First-principles data

| Compound | Space group | Case | Method | Remark | Calculated VBM–CBM gap [eV] | experiment |
|---|---|---|---|---|---|---|
| MgTiCuIn | P4mm | - | HSE06 | - | 0.00 | - |
| Cs3OCl | Pm-3m | - | HSE06 | - | 1.56 | - |
| CuF3 | C2/m | +4.5% shear strain between [010] and [001] | LDA | doubtful: a missing or small moment may come from starting with too little spin, or none | 0.00 | - |
| Mo2Co4PtGeSi4 | I4mm | - | MS1 | - | 0.00 | - |
| Ba9Bi2S6 | P-31m | - | r2SCAN+rVV10 | - | 0.24 | - |
| RbLiSnO2 | C2/m | - | HSE06 | - | 2.86 | - |
| 3C-AlN | - | - | GLLB-SC | - | 6.00 | band gap 5.34 eV (zinc blende, indirect) |
| Na2TlBO3 | Pmmn | - | r²SCAN | - | 3.04 | - |
| NaICl2 | R-3m | - | r2SCAN+rVV10 | - | 1.43 | - |
| CuAgP2O4 | P1 | on the lattice of CuAgAs2O4 | GW (G0W0 from PBEsol) | - | 4.25 | - |
| YInGa2N4 | I-4 | -3.6% biaxial strain in the (001) plane, other dimensions held | HLE17 | - | 2.26 | - |
| CeSnO4 | P4/mmm | - | HSE06 | - | 2.07 | - |
| Ti2Ir | I4/mmm | - | r²SCAN | - | 0.00 | - |
| rhombohedral Al4C3 | - | +1.2% uniaxial strain along [11-20] | GGA-PBEsol | - | 1.10 | unstrained Al4C3 (R-3m): band gap 3.0 eV (approximate value) |
| Mg3Ti2Ru | P4/mmm | - | HSE12+SOC | - | 0.00 | - |
| Tl2RhS3 | P21/m | - | r²SCAN | - | 0.00 | - |
| K2Ce2PuSe6 | C2/m | - | r2SCAN+rVV10 | - | 0.00 | - |
| CoIn5 | I4/mcm | - | r²SCAN | - | 0.00 | - |
| rock-salt LuN | - | on the r2SCAN structure | HISS | - | 1.34 | band gap 1.55 eV (rock-salt) |
| MnTe | I-4m2 | - | GGA-PBEsol | - | 1.04 | MnTe (NiAs type, P63/mmc): band gap 1.27 eV |
| Cu2CdGeTeS3 | Cm | - | HSE06 | - | 1.21 | - |
| strontianite (SrCO3) | Pnma | - | r2SCAN0 | - | 7.68 | - |
| Li3BiO4 | P42/mnm | - | GW (G0W0 from r2SCAN) | - | 3.17 | - |
| TlAgMnSnI6 | R3 | - | DSH | - | 2.83 | - |